{"compound": "Li2AgAlB4", "space_group": "R-3m, rhombohedral", "method": "r2SCAN+rVV10", "unit cell volume (hexagonal axes) [Å³]": 250.6, "number of atoms in the cell": 24}
{"compound": "GaScAl2N4", "space_group": "Cm, monoclinic", "method": "HSE06", "unit cell volume [Å³]": 148.9, "number of formula units Z": 2}
{"compound": "HfZrSn3S5Se5", "space_group": "P3m1, trigonal", "method": "PET-OMat-S+D3(BJ) (machine-learned potential)", "unit cell volume [Å³]": 357.2, "number of atoms in the cell": 15, "volume per atom [Å³]": 23.81}
{"compound": "Cs3AgCl2", "space_group": "P4/mmm, tetragonal", "method": "r2SCAN", "unit cell volume (6 atoms) [Å³]": 227.6}